Computed values

Task: estimate the LDA result for NbVC2 [P4/mmm, no. 123] (1/1 superlattice).
Answer: density of electronic states g(E) within roughly 0.4 eV on either side of the Fermi level 0.495 states/eV per atom

Task: estimate the PBEsol result for an As-for-Se substitution (As_Se) in CdZn2SeTe2 [C222, no. 21] (substitution level 1/4).
Answer: density of electronic states g(E) within roughly 0.4 eV on either side of the Fermi level 0.212 states/eV per atom